We ran HSE06 + spin-orbit coupling on p-type conduction in trigonal HgAs2O6 [P-31m] and found that its (PF/τ)_max (300 K) is 60 ×10¹⁰ W/(m K² s), its (PF/τ)_max (600 K) is 100 ×10¹⁰ W/(m K² s) and its (PF/τ)_max (900 K) is 130 ×10¹⁰ W/(m K² s).
When tetragonal Mn4Co5Ga intermetallic [P4/mmm] is calculated with r2SCAN, the gallium 4p occupation number per atom is 2.6 and the occupied Ga 4p band center relative to the Fermi level is -4.12 eV.
When orthorhombic Sc5Sb2Te2 [Cmce] is calculated with r2SCAN, the main component Vzz of the EFG tensor at Sb is 5.28 ×10²¹ V/m², the EFG asymmetry parameter η at the Sb site is 0.54, the abs(CQ) for Sb is 69.4 MHz, the highest zero-field quadrupole resonance frequency of the Sb nuclei is 19.8 MHz, the main component Vzz of the EFG tensor at Te is 2.19 ×10²¹ V/m² and the EFG asymmetry parameter η at the Te site is 0.68.
When monoclinic silver indium gallium oxide (Ag3In2GaO6) [C2/m] is calculated with PBEsol, the compression modulus is 133 GPa.
We ran r2SCAN on orthorhombic Zn2SnSiN4 [Pmn21] (at a temperature of 600 K) and found that its frequency at which the normalised accumulated lattice thermal conductivity reaches 50% is 70 cm⁻¹ and its frequency at which the normalised accumulated lattice thermal conductivity reaches 90% is 115 cm⁻¹.
When R-3m PdCoO2(01-12) grown on Immm Li2PdO2(001) is calculated with r²SCAN+rVV10 (remark: this method failed a lab check: work of separation), the work of separation per unit area is 0.85 J m⁻².
We ran PBEsol on tetragonal Nb4Rh intermetallic [I4/m] and found that its V/N is 17 Å³ per atom.
When rhombohedral magnesium aluminum titanium sulfide (Mg2Al3TiS8) [R-3m] is calculated with r2SCAN, the mean Mg Bader volume is 6.3 Å3, the mean Al Bader volume is 4.8 Å3, the mean Ti Bader volume is 9.8 Å3 and the mean S Bader volume is 29.0 Å3.
When monoclinic Pd6PtCu5 intermetallic [P2/m] is calculated with r2SCAN, the mean Pd Bader volume is 15.2 Å3, the mean Pt Bader volume is 16.8 Å3 and the mean Cu Bader volume is 11.1 Å3.
When Al0.58Hf0.27Si0.15OxNy glass (N/(N+O) = 0.5) is calculated with r²SCAN+rVV10 (remark: a learned potential made the glass), the Cahill–Pohl κ_min at room temperature is 1.2 W m⁻¹ K⁻¹, the high-T Cahill-Watson-Pohl minimum thermal conductivity is 1.5 W m⁻¹ K⁻¹, the longitudinal acoustic velocity is 6.50 km/s and the transverse sound speed cT is 3.58 km/s.
When tetragonal lanthanum magnesium rhodium germanide (La2MgRh4Ge3) [P-4m2] is calculated with r2SCAN, the interband part of Im ε(ω) at a photon energy of 3 eV is 13 and the interband part of Im ε(ω) at a photon energy of 5 eV is 7.2.
We ran r2SCAN on trigonal cesium calcium lanthanum iodide (CsCaLaI6) [P312] and found that its lowest zone-center optical phonon frequency (negative if imaginary) is 16.06 cm⁻¹, its direction-averaged optical dielectric constant is 3.019, its orientationally averaged refractive index in the long-wavelength limit is 1.738 and its birefringence n∥ − n⊥ relative to the optic axis is -0.089.
When a self-localized electron in monoclinic barium strontium arsenide (Ba2Sr3As4) [P21/c] is calculated with r²SCAN+rVV10, the trapping energy E_trap is 0.33 eV, the level position below the CBM is 0.83 eV, the lattice distortion energy is 0.50 eV and the hopping activation energy Ea is 0.22 eV.
When orthorhombic CrN (chromium nitride) [Cmcm] is calculated with r2SCAN, the single-crystal elastic constant C44 is 225 GPa, the single-crystal elastic constant C55 is 229 GPa and the single-crystal elastic constant C66 is 171 GPa.
We ran r2SCAN on monoclinic Ca2LaNi2 intermetallic [C2/c] and found that its interband part of Im ε(ω) at a photon energy of 0.5 eV is 50, its interband part of Im ε(ω) at a photon energy of 0.75 eV is 44, its interband part of Im ε(ω) at a photon energy of 1 eV is 33, its interband part of Im ε(ω) at a photon energy of 1.25 eV is 25, its interband part of Im ε(ω) at a photon energy of 1.5 eV is 22 and its interband part of Im ε(ω) at a photon energy of 2 eV is 15.
We ran r2SCAN on hexagonal nickel niobium sulfide (Ni2Nb9S6) [P-62m] and found that its compression modulus is 126 GPa.
When GaOF [Pnma] is calculated with G0W0@r²SCAN, before the exciton, the one-shot GW bandgap before subtracting the exciton binding energy is 6.28 eV.
We ran r2SCAN on orthorhombic titanium vanadium carbide (TiV2C2) [Immm] and found that its titanium 3d occupation number per atom is 2.8, its occupied Ti 3d band center relative to the Fermi level is -2.52 eV, its vanadium 3d occupation number per atom is 3.8, its occupied V 3d band center relative to the Fermi level is -2.68 eV, its carbon 2p occupation number per atom is 3.3 and its occupied C 2p band center relative to the Fermi level is -4.13 eV.
When C16H48Si8 [P-1] is calculated with r²SCAN+rVV10, the electron effective mass for density of states calculations is 9.9 m_e, the 300 K effective density of conduction-band states NC is 7.8e+20 cm^-3, the energy separation between the two lowest conduction bands is 0.22 eV, the mh* is 13 m_e, the mdh* is 8.0 m_e and the NV (300 K) is 5.6e+20 cm^-3.
When tetragonal SeO2 (selenium dioxide) [P42/mbc] ((001)-plane biaxial strain: -2%) is calculated with MACE-MPA-0+D3(BJ) (machine-learned potential), the lowest zone-center optical phonon frequency (negative if imaginary) is 16.32 cm⁻¹.
We ran PBEsol + spin-orbit coupling on 1T-iridium ditelluride and found that its median phonon energy weighted by contribution to the resistivity at 77 K is 9.5 meV.
We ran r2SCAN on orthorhombic Ho3Pt2Ga9 intermetallic [Immm] and found that its single-crystal elastic constant C11 is 180 GPa, its single-crystal elastic constant C12 is 61.9 GPa, its single-crystal elastic constant C13 is 66.4 GPa, its single-crystal elastic constant C22 is 149 GPa, its single-crystal elastic constant C23 is 64.0 GPa and its single-crystal elastic constant C33 is 208 GPa.
When monoclinic manganese platinum selenide (MnPt3Se8) [C2/m] is calculated with OFR2 (remark: doubtful: it includes the strain energy of another functional's geometry), the ΔHf is -0.5 eV atom⁻¹.
We ran r2SCAN on rhombohedral yttrium cobalt tungsten oxide (Y2CoWO6) [R-3] (non-spin-polarized) and found that its DOS within ~0.2 eV of EF is 0.528 states/eV per atom and its ΔE vs. the FM-initialized calculation is 1343 meV per Co atom.